- Sr2CmRuO6 (space group P21/c): HSE06 calculated direct band gap 1.63 eV
- Ag2MgSiSe3S (space group Cm): HSE06 calculated direct band gap 2.02 eV
- Pb2Bi2Ti4O13 (space group Imm2): r2SCANh calculated direct band gap 2.36 eV, calculated band gap with SOC 1.62 eV, density 7.57 g/cm³, formation energy ΔEcp relative to the most competing phases 57 meV atom⁻¹
- BaLa2AlO4N (space group I4/mcm): HSE06 calculated direct band gap 2.67 eV